{"compound": "ZnIn2Te4", "space_group": "I-4", "method": "PBEsol", "mean linear thermal expansivity at 300 K [ppm/K]": 9.162, "average Grüneisen parameter at 300 K": 0.649, "constant-pressure heat capacity (Cp) at 300 K [J/(mol K)]": 170.66, "entropy at 298.15 K [J/(mol K)]": 318.57}